Task: estimate the HSE06 result for Ag2ZnSiS4 [Pc].
Answer: unit-cell volume (16 atoms) 338.6 Å³

Q: What does LDA give for Co2SiGe [P21]?
A: The unit-cell volume is 88.42 Å³ and the number of formula units Z is 2.

Q: What does PET-OMat-S (machine-learned potential) give for ordered In0.25Ga0.75Ni [R-3m]?
A: The unit-cell volume (hexagonal axes, 24 atoms) is 319.3 Å³.

Q: What does PBEsol give for Sr3BaNa4As4 [P-43m]?
A: The unit-cell volume is 374.2 Å³ and the number of formula units Z is 1.

Q: What does r²SCAN give for W2Ta [I4/mmm]?
A: The unit-cell volume (Z = 2) is 98.88 Å³.

Q: What does r2SCAN+SOC give for ScHgGaAl [Pmmm]?
A: The unit-cell volume (4 atoms) is 73.00 Å³ and the volume per atom is 18.25 Å³.

Q: What does r²SCAN give for Al5Ni3Pt2 [P4/mmm]?
A: The unit-cell volume (10 atoms) is 128.1 Å³.

Task: estimate the r²SCAN result for rock-salt hafnium carbide.
Answer: unit-cell volume 99.92 Å³, number of atoms in the cell 8 and volume per atom 12.49 Å³

Task: estimate the HSE06+D3 result for delafossite copper gallium oxide.
Answer: unit-cell volume (hexagonal axes) 128.4 Å³, number of formula units Z 3 and volume per atom 10.70 Å³

Q: What does r2SCAN+rVV10 give for LaY6Se8 [Fm-3m]?
A: The unit-cell volume (60 atoms) is 1517 Å³ and the volume per atom is 25.29 Å³.

Q: What does PBEsol give for Ga3AlSb4 [P3m1]?
A: The unit-cell volume is 233.6 Å³, the number of formula units Z is 1 and the volume per atom is 29.20 Å³.

Q: What does r2SCAN+rVV10 give for Sn2InTe4 [R-3m]?
A: The unit-cell volume (hexagonal axes) is 664.2 Å³, the number of formula units Z is 3 and the volume per atom is 31.63 Å³.

Task: estimate the PBE result for Ta2EuO6 [P-31m].
Answer: unit-cell volume (9 atoms) 130.0 Å³ and volume per atom 14.45 Å³

Task: estimate the r2SCAN+SOC result for LuTaN2 [P63/mmc].
Answer: unit-cell volume (Z = 2) 92.21 Å³

Q: What does PBE give for Sn3ZrSi4S2O14 [Pm]?
A: The unit-cell volume (24 atoms) is 318.4 Å³ and the volume per atom is 13.26 Å³.

Q: What does r²SCAN give for Th2LiSi2 [P4/mbm]?
A: The unit-cell volume is 234.5 Å³ and the number of atoms in the cell is 10.